| Compound | Symmetry | Theory | Result |
|---|---|---|---|
| C12H8AgF6N6P | P-1 | r2SCAN+rVV10 | average atomic basin volume of silver from Bader analysis 21.1 Å3; average atomic basin volume of carbon from Bader analysis 9.7 Å3; average atomic basin volume of phosphorus from Bader analysis 2.1 Å3; average atomic basin volume of nitrogen from Bader analysis 12.9 Å3; average atomic basin volume of hydrogen from Bader analysis 6.1 Å3; average atomic basin volume of fluorine from Bader analysis 14.1 Å3 |
| BiGa2I6K | R3 | r2SCAN+rVV10 | average atomic basin volume of potassium from Bader analysis 23.2 Å3; average atomic basin volume of bismuth from Bader analysis 24.8 Å3; average atomic basin volume of gallium from Bader analysis 23.9 Å3; average atomic basin volume of iodine from Bader analysis 52.0 Å3 |